First-principles data

| Compound | Space group | Theory | Result |
|---|---|---|---|
| rhombohedral LiMn2IO6 | #146 | SevenNet-0 (machine-learned potential) | volume of the unit cell (hexagonal axes, 30 atoms) 360.5 Å³ |
| monoclinic CoCrVO5 | #15 | r2SCAN+U | volume of the unit cell 377.6 Å³; number of formula units Z 4 |
| HfTi4CN4 | Imm2 | DFT-PBEsol | volume of the unit cell (Z = 2) 197.9 Å³; volume per atom 9.894 Å³ |
| tetragonal BaPbO3 | #140 | DFT (LDA) | volume of the unit cell (Z = 4) 311.1 Å³ |
| rhombohedral RbAlC2O6 | #148 | DFT-PBEsol | volume of the unit cell (hexagonal axes, 30 atoms) 364.5 Å³; volume per atom 12.15 Å³ |
| ZnCuIr4Sn4 | C2/m | optPBE-vdW | volume of the unit cell 374.7 Å³; number of formula units Z 2 |
| tetragonal Be2H2Se | #122 | DFT (r2SCAN) | volume of the unit cell 214.4 Å³; number of atoms in the cell 20 |
| monoclinic C2H6CuISe | #14 | r2SCAN+rVV10 | volume of the unit cell (Z = 4) 580.4 Å³; volume per atom 13.19 Å³ |
| monoclinic SnGe | #12 | DFT (r2SCAN) | volume of the unit cell 185.6 Å³; number of formula units Z 4; volume per atom 23.20 Å³ |
| trigonal BaLaPt2Bi2 | #164 | hybrid DFT (HSE06) | volume of the unit cell (6 atoms) 174.5 Å³ |
| TaWS2Se2 | P3m1 | r2SCAN+D3(BJ) | volume of the unit cell (6 atoms) 119.7 Å³; volume per atom 19.95 Å³ |
| trigonal Sn3N4 | #159 | DFT-PBEsol | volume of the unit cell 473.4 Å³; number of atoms in the cell 28; volume per atom 16.91 Å³ |
| tetragonal SnS2 | #140 | DFT (r2SCAN) | volume of the unit cell (12 atoms) 271.4 Å³ |
| KMnF3 | I4/mcm | r2SCAN+U | volume of the unit cell (20 atoms) 292.8 Å³; volume per atom 14.64 Å³ |
| cubic Li3AsO4 | #218 | PET-OMAD-S (machine-learned potential) | volume of the unit cell (16 atoms) 165.3 Å³ |
| orthorhombic GdNi5As3 | #63 | PBE+U | volume of the unit cell (Z = 4) 529.9 Å³ |